Calculated properties

Q: What does r2SCAN+rVV10 shifted to the HSE06 gap give for Tl₃Bi₂SbSe₆ in C2/m?
A: The n_∞ is 4.30, the electronic dielectric constant is 18.5, the n(589 nm) is 5.29, the birefringence in the long-wavelength limit is 0.154, the birefringence value (Δn) at λ = 589 nm is 0.097 and the direct absorption onset at α = 1 μm⁻¹ is 0.78 eV.

Q: What does r2SCAN+rVV10 give for Y₄Bi₂S₉ in P3̄c1?
A: The n(Y 4d) per atom summed over filled states is 1.7, the n(Bi 6s) per atom summed over filled states is 2.0, the DOS-weighted average of E − E_VBM over occupied Bi 6s states is -9.82 eV, the n(Bi 6p) per atom summed over filled states is 2.1, the n(S 3p) per atom summed over filled states is 4.8 and the DOS-weighted average of E − E_VBM over occupied S 3p states is -2.08 eV.

Task: estimate the r2SCAN+rVV10 result for RbCuZnSe₂ in Cmme.
Answer: average Bader volume of Rb 27.9 Å3, average Bader volume of Cu 18.1 Å3, average Bader volume of Zn 13.8 Å3 and average Bader volume of Se 32.9 Å3

Q: What does HSE06 give for Cl substituting for O (Cl_O) in cubic Zn₂Ti₃O₈ (Wyck. 24e, frac. coords [0.11, 0.14, 0.39]) (remark: further charges may be stable)?
A: The (1+/0) level relative to the valence band maximum is 3.89 eV and the (1+/0) level's depth below the conduction band minimum is 0.52 eV.

Q: What does r2SCAN give for ZrCuGe in I4/mmm?
A: The bulk modulus B_0 is 141 GPa.

Q: What does r2SCAN give for CaSc2ZrO6 in R3?
A: The powder d_eff is 1.95 pm/V, the maximum second-order NLO coefficient d for co-polarized fundamental and SH waves is 2.80 pm/V and the Miller's delta is 0.061 pm/V.

Q: What does r2SCAN+rVV10 give for ZnS(110) [F4̄3m] with a CaF₂(110) [Fm3̄m] overlayer?
A: The interfacial work of separation is 0.790 J/m2, the shortest distance across the interface is 2.08 Å and the interface dipole is -2.34 eV.

Q: What does HSE06 give for NiAuIn in Imma?
A: The mean density of states in a window of roughly ±0.2 eV centred on E_F is 0.332 states/eV per atom, the Hill-averaged shear modulus G_H is 45.07 GPa, the VRH-averaged elastic modulus E is 118.5 GPa, the isotropic Poisson ratio (VRH) is 0.315, the polycrystalline longitudinal sound velocity is 3.867 km s⁻¹ and the shear sound speed (polycrystalline) is 2.011 km s⁻¹.

Q: What does r2SCAN give for BaIn₃Sn₂ in C2/m?
A: The E_form is -0.4 eV per atom.

Q: What does r2SCAN give for Mg(HSeO₃)₂ in P2₁/c?
A: The highest polar LO phonon frequency is 3045 cm-1.

Q: What does r2SCAN give for Fe3Pt2 in P4/mmm?
A: The unscreened plasma frequency is 6.07 eV, the r.m.s. Fermi speed is 5.41 ×10⁵ m/s, the ρλ is 9.65 ×10⁻¹⁶ Ω m², the minimum unscreened plasma frequency is 5.30 eV, the maximum Drude plasma frequency is 6.42 eV and the product of bulk resistivity and mean free path (ρ_0λ) along the optimal axis is 7.66 ×10⁻¹⁶ Ω m².

Task: estimate the r2SCAN+rVV10 result for RbCdRhBr6 in P312.
Answer: Rh–Br nearest-neighbor distance 2.49 Å, Cd–Br nearest-neighbor distance 2.76 Å and Rb–Br nearest-neighbor distance 3.37 Å

Task: estimate the r2SCAN+rVV10 result for CaMg₂Sb₂(0001) [P3̄m1] with a Cu(100) [Fm3̄m] overlayer, lattice match 3 (remark: this method failed a lab check: work of separation).
Answer: interfacial work of separation 1.42 J/m2

Task: estimate the r2SCAN result for Mg₁₁Cu₄Zn₉ in Cmmm.
Answer: hyperbolic window width 0.00 eV and mean ε2 over 800–2500 nm (interband only, no Drude term) 68

Q: What does r2SCAN give for ScMg₃ in P4/mmm?
A: The hyperbolic window width is 0.00 eV and the mean ε2 over 800–2500 nm (interband only, no Drude term) is 32.

Q: What does HISS give for the (001) surface of Li2Cu2TiS4 in I-42m (22.5 Å film) (remark: doubtful: it includes the strain energy of another functional's geometry)?
A: The γ_surf is 0.4 J/m2.

Q: What does HISS give for MnFeZn₄ in P4/mmm (uniaxial [100] strain of +0.8%)?
A: The calculated E_gap is 0.0 eV.

Q: What does r2SCAN give for NbCrMnAl in F4̄3m?
A: The volume magnetization μ_0M is 0.63 T and the spin polarization at the Fermi level is -100 %.

Task: estimate the GW (G₀W₀@r2SCAN) result for MnZr(BO3)2 in R-3.
Answer: calculated min. direct gap 5.37 eV, calculated E_g^SOC 5.36 eV, quasiparticle weight at the valence band maximum 0.75 and quasiparticle renormalization factor Z at the CBM 0.79

Q: What does r2SCAN+rVV10 give for AlGeBr₅ in Cc?
A: The energy offset between the first and second valence bands is 0.40 eV.

Q: What does HSE06 give for K2U3O8(IO3)4 in P-1?
A: The calculated E_gap is 4.0 eV.

Task: estimate the r2SCAN+rVV10 result for Y₈Bi₇Te₉ in Cmm2.
Answer: modulus of rigidity (G) 34 GPa and Young's modulus of elasticity 86 GPa

Q: What does PBEsol give for AuSbO4 in C2/c (remark: doubtful: two programs disagree under PBEsol)?
A: The directionally averaged linear coefficient of thermal expansion (CTE) at room temperature is 6.338 ×10⁻⁶ K⁻¹.

Task: estimate the r2SCAN result for ErCu₄Cd in F4̄3m.
Answer: EFG V_zz (Er) 0.00 ×10²¹ V/m², EFG V_zz (Cu) -5.22 ×10²¹ V/m², electric field gradient asymmetry η at the copper nucleus 0.00, abs(C_Q) for Cu 27.8 MHz, highest Cu NQR frequency 13.9 MHz and EFG V_zz (Cd) 0.00 ×10²¹ V/m²

Task: estimate the r2SCAN+U ΔSCF, scaled to measurement result for CaMgW₂O₈ in C2/m.
Answer: predicted lowest Ce³⁺ 4f → 5d excitation energy 3.65 eV

Task: estimate the r2SCAN result for SrPb₃ in Pm3̄m.
Answer: average Bader volume of Sr 20.2 Å3 and average Bader volume of Pb 35.0 Å3

Q: What does HSEsol give for Hg₅PbS₃Se₃ in P3m1?
A: The calculated E_gap is 0.4 eV.

Task: estimate the r2SCAN+rVV10 result for TlDyS₂ in R3̄m.
Answer: specific heat at constant volume at 298 K 0.219 J/g·K

Task: estimate the r2SCAN with HSE06 band edges result for AlGaN₂(0001̄) with a LaSe overlayer (remark: this method failed its lab check).
Answer: electron Schottky barrier 2.53 eV and hole Schottky barrier 1.66 eV

Q: What does r2SCAN with HSE06 band edges give for Mg substituting for Ga (Mg_Ga) in zinc-blende GaN in F4̄3m (remark: further charges may be stable)?
A: The number of unpaired spins in charge state 0 is 1 and the number of unpaired spins in charge state -1 is 0.00.

Task: estimate the r2SCAN+rVV10 result for K3Ac2NpS6 in C2/m.
Answer: electron effective mass along [010] 0.59 m0, m_n* at 7° to the bc-plane normal 0.63 m0 and electron mass 7° off the c-axis 0.73 m0

Q: What does r2SCAN+rVV10 give for Cs₃NbPoS₃ in R3m?
A: The energy above the convex hull is 86 meV atom⁻¹, the E_coh is 3.88 eV per atom, the mass density is 4.18 g/cm³ and the E_form (SOC) is -1.265 eV per atom.